monoclinic Sc₃InGa₂Al₄N₁₀ (C2) was studied in HSE, where its unit cell volume equals 486.7 Å³ and its number of formula units Z equals 2. Within PET-MAD-S 1.6 (machine-learned potential), trigonal Al₆P₃AsSb₂ (P3m1) is found to have a conventional cell volume of 284.5 Å³ and a number of formula units Z of 1. Within GGA-PBE, layered perovskite Sr₂RuO₄ (I4/mmm) is found to have a unit cell volume (Z = 2) of 194.7 Å³ and a volume per atom of 13.91 Å³. tetragonal Sr₃Ti₂HfO₉ (P4/mmm) was studied in GGA-PBE, where its cell volume (Z = 1) equals 194.1 Å³ and its volume per atom equals 12.94 Å³. Within rev-vdW-DF2, orthorhombic CuFeSeTe (Pmm2) is found to have a unit cell volume of 86.09 Å³, a number of formula units Z of 1 and a volume per atom of 21.52 Å³. tetragonal ZrAuAg₂ (I4̄m2) was studied in r2SCAN+SOC, where its unit cell volume equals 146.1 Å³ and its number of atoms in the cell equals 8. B2 WMo (Pm3̄m) was studied in SCAN, where its unit cell volume (2 atoms) equals 31.12 Å³ and its volume per atom equals 15.56 Å³. Within GGA-PBEsol, rhombohedral YAlSe₃ (R3̄c) is found to have a unit cell volume (hexagonal axes) of 668.6 Å³, a number of formula units Z of 6 and a volume per atom of 22.29 Å³. Within HSEsol, monoclinic Cs₂TeS₃ (Cc) is found to have a unit cell volume of 926.9 Å³ and a number of formula units Z of 4. Within r²SCAN, tetragonal Mg₅Rh₄In (P4/mmm) is found to have a cell volume V of 161.4 Å³ and a number of atoms in the cell of 10. monoclinic Na₂AgGdBr₆ (C2) was studied in r2SCAN+rVV10, where its unit cell volume equals 589.4 Å³ and its number of formula units Z equals 2. trigonal Al₃BAs₄ (P3m1) was studied in MACE-MPA-0 (machine-learned potential), where its conventional cell volume (8 atoms) equals 170.4 Å³. monoclinic Sb₂O₃ (P2₁/c) was studied in rVV10, where its conventional cell volume (20 atoms) equals 336.1 Å³. tetragonal SnGeSe₄ (I4̄) was studied in PET-OMat-S+D3(BJ) (machine-learned potential) (remark: doubtful: it relaxed to a cell whose proportions differ from the given one's by over 8%), where its unit cell volume equals 334.0 Å³ and its number of formula units Z equals 2. Within r2SCAN+rVV10, monoclinic LiAg₂NpCl₈ (P2/m) is found to have a cell volume of 293.5 Å³ and a number of formula units Z of 1. Within r2SCAN+rVV10, rhombohedral Ge₂AlTaO₆ (R3̄) is found to have a cell volume (hexagonal axes) of 826.3 Å³ and a number of atoms in the cell of 60. BaSr2Sc6Zr6Sb6S3 (Pmmn) was studied in r²SCAN, where its conventional cell volume (Z = 2) equals 1175 Å³ and its volume per atom equals 24.48 Å³. Zr2Ir2AlGa3 (Cm) was studied in GGA-PBEsol, where its unit cell volume equals 264.1 Å³ and its number of atoms in the cell equals 16. Within r²SCAN, tetragonal Lu₃Ag₂Zn₂ (I4/mmm) is found to have a unit cell volume (Z = 2) of 285.9 Å³. monoclinic GeZr₂O₆ (Cm) was studied in BEEF-vdW, where its volume of the unit cell equals 232.5 Å³, its number of formula units Z equals 2 and its volume per atom equals 12.92 Å³. Within SCAN, monoclinic AlLuTa₂O₈ (P2) is found to have a cell volume V of 134.7 Å³ and a number of formula units Z of 1. orthorhombic ZrPdSi (Pnma) was studied in GGA-PBEsol, where its unit cell volume (Z = 4) equals 192.7 Å³. tetragonal PbSnBeSe₃ (I4mm) was studied in BEEF-vdW, where its unit cell volume (Z = 2) equals 320.9 Å³ and its volume per atom equals 26.75 Å³. trigonal RbKCsRhH₆ (P3m1) was studied in r²SCAN, where its volume of the conventional unit cell equals 229.2 Å³ and its number of formula units Z equals 1. Within r²SCAN, orthorhombic MoCr₂ (Cmcm) is found to have a volume of the conventional unit cell of 163.3 Å³, a number of formula units Z of 4 and a volume per atom of 13.61 Å³. rhombohedral PdAlTe₂ (R3m) was studied in r2SCAN+rVV10, where its volume of the unit cell (hexagonal axes) equals 304.9 Å³ and its number of atoms in the cell equals 12. trigonal HfZrVN₃ (P3m1) was studied in GGA-PBEsol (remark: doubtful), where its cell volume V equals 63.30 Å³ and its number of atoms in the cell equals 6. Within GGA-PBEsol, tetragonal CsRbOsCl₄Br₂ (I4̄m2) is found to have a cell volume of 526.1 Å³, a number of atoms in the cell of 18 and a volume per atom of 29.23 Å³. trigonal TaNb₄CN₄ (P3m1) was studied in GGA-PBE, where its cell volume equals 110.5 Å³ and its number of atoms in the cell equals 10. Within r²SCAN, V13Al3 (Amm2) is found to have a cell volume V (Z = 2) of 442.2 Å³. Within PET-OMat-S (machine-learned potential), tetragonal FeCoPd₄ (P4/mmm) is found to have a unit cell volume (6 atoms) of 84.93 Å³. orthorhombic GaAlB₂As₄ (Amm2) was studied in MACE-MPA-0+D3(BJ) (machine-learned potential), where its volume of the conventional unit cell (16 atoms) equals 285.9 Å³.